Calculated properties

We ran DFT-LDA on FeAlO4 (space group P21/c) (remark: not the ground state) and found that its magnetic moment per formula unit is 2.94 μB.

When NaCo4F13 (space group I-4) is calculated with r2SCAN meta-GGA, the total spin moment is 0.00 μB per formula unit.

When CoSn(BO3)2 (space group R-3) is calculated with r2SCAN+U (remark: the magnetic order is undecided), the total magnetic moment is 3.0 μB per formula unit.

We ran r2SCAN meta-GGA on Cu(O2)F (space group Pmn21) and found that its magnetic moment is 0.00 μB per formula unit.

We ran DFT (PBEsol) on Fe3Co2Pt (space group P-3m1) (remark: another spin order may be lower) and found that its total magnetic moment is 12.23 μB per formula unit.

When CsAgSc2S4 (space group R3m) is calculated with r2SCAN meta-GGA, the total magnetic moment is 0.00 μB per formula unit.

We ran r2SCAN+rVV10 on CsAgPaTe3 (space group P21/m) and found that its net moment per formula unit is 0.00 μB.

We ran PBE+U on CaMn5O8 (space group C2) (remark: another spin order may be lower) and found that its magnetic moment per formula unit is 5.00 μB.

When LiAg4Fe3F14 (space group R-3m) is calculated with r2SCAN meta-GGA (remark: the magnetic order is undecided), the magnetic moment per formula unit is 5.00 μB.

We ran SOGGA on CoPtNi2Al2 (space group P4mm) (remark: another spin order may be lower) and found that its net magnetic moment is 1.44 μB per formula unit.

When LiMg2In2 (space group Immm) is calculated with r2SCAN meta-GGA, the magnetic moment is 0.00 μB/formula unit.

We ran r2SCAN meta-GGA on NaMnTiTe4 (space group Pm) (remark: the magnetic order is undecided) and found that its total magnetic moment per formula unit is 4.11 μB.

We ran r2SCAN meta-GGA on Li2Pt2B (space group P4/mbm) and found that its magnetic moment is 0.00 μB/formula unit.

When LaNi (space group Cmcm) is calculated with r2SCAN meta-GGA, the net moment is 0.00 μB/formula unit.

We ran r2SCAN0 on LiBeF3 (lithium trifluoroberyllate) (space group Pnma) and found that its net magnetic moment is 0.00 μB/formula unit.

When LiAgIn2Te4 (space group I-42m) is calculated with HSEsol, the net magnetisation per formula unit is 0.00 Bohr magnetons.

We ran r2SCAN+rVV10 on Nb2WSe4Br2 (space group Cm) and found that its net magnetisation per formula unit is 0.00 Bohr magnetons.

We ran r2SCAN meta-GGA on BiAlF6 (space group R-3) and found that its net magnetisation per formula unit is 0.00 Bohr magnetons.

When V2SiO6 (space group P42/mnm) is calculated with HSE06 hybrid DFT, the magnetic moment is 0.00 μB per formula unit.

We ran r2SCAN meta-GGA on NaHoTi2O6 (space group Pmn21) (remark: 4f moments left out) and found that its net moment per formula unit is 0.00 μB.

We ran PBEsol+SOC on LaFe2SbAs (space group Cmcm) (remark: another spin order may be lower) and found that its total spin moment is 3.55 μB per formula unit.

We ran MGGAC on FeMnO3 (space group P21/m) (remark: another spin order may be lower) and found that its total magnetic moment is 7.00 μB/formula unit.

We ran r2SCAN meta-GGA on Y3Zn11 (space group Immm) and found that its magnetic moment per formula unit is 0.00 μB.

When TlAgTe2 (space group I-4m2) is calculated with DFT (PBE), the total magnetic moment is 0.00 μB per formula unit.